First-principles data

According to DFT (r2SCAN), ZrTi₂InC (space group P4/mmm, No. 123) has a volume of the conventional unit cell (Z = 1) of 82.85 Å³ and a volume per atom of 16.57 Å³.

According to DFT (r2SCAN), KAcCl₄ (space group Fd-3m, No. 227) has a volume of the conventional unit cell (96 atoms) of 3006 Å³.

At the DFT (r2SCAN) level, Pb₃RuFe₂O₉ (space group P4/mmm, No. 123) (remark: doubtful) shows a volume of the conventional unit cell of 180.3 Å³ and a number of formula units Z of 1.

According to DFT-PBEsol, NbPd (space group P4/mmm) has a volume of the conventional unit cell (2 atoms) of 31.42 Å³ and a volume per atom of 15.71 Å³.

At the DFT (r2SCAN) level, Fe₂AlSi₂ (space group P-3m1, No. 164) shows a volume of the conventional unit cell (Z = 1) of 61.11 Å³ and a volume per atom of 12.22 Å³.

According to EAM (force field), Cu₅Al₇ (space group Amm2, No. 38) has a volume of the conventional unit cell of 356.9 Å³ and a number of atoms in the cell of 24.

According to DFT (r2SCAN), CaNi₃₅Zn₄₄ (space group P-1, No. 2) has a volume of the conventional unit cell (80 atoms) of 976.8 Å³.

According to MACE-MPA-0 (machine-learned potential), Ba₃P₂O₈ (space group R-3m, No. 166) has a volume of the conventional unit cell (hexagonal axes) of 593.8 Å³ and a number of atoms in the cell of 39.

At the DFT (r2SCAN) level, YSeO₃F (space group P2₁/m, No. 11) shows a volume of the conventional unit cell of 200.9 Å³ and a number of atoms in the cell of 12.

According to DFT (r2SCAN), Y₂HfO₅ (space group C2/m, No. 12) has a volume of the conventional unit cell of 449.0 Å³ and a number of atoms in the cell of 32.

At the rev-vdW-DF2 level, ZnRe₂O₈ (zinc perrhenate) (space group P-3m1, No. 164) shows a volume of the conventional unit cell (11 atoms) of 178.9 Å³.

According to r2SCAN+rVV10, NaVAs (space group P4/nmm, No. 129) has a volume of the conventional unit cell of 114.0 Å³ and a number of atoms in the cell of 6.